Within GGA-PBEsol, HfNbV2C4 (P2/m) is found to have a Debye temperature derived from elastic moduli of 752.1 K.